Simulation summary

Task: estimate the rev-vdW-DF2 result for t-Se (under 2 GPa pressure) (remark: without LO-TO splitting).
Answer: maximum zone-center phonon frequency (no LO-TO splitting) 195 cm⁻¹
Measurements on Se (trigonal, P3121) at ambient pressure find a highest zone-centre phonon of 237 cm⁻¹ (A1 mode, Raman scattering).

Task: estimate the DFT-PBEsol result for LiCd2GaS4 (space group #121) ((001) in-plane biaxial strain of -1.5%) (remark: without LO-TO splitting).
Answer: maximum zone-center phonon frequency (no LO-TO splitting) 361 cm⁻¹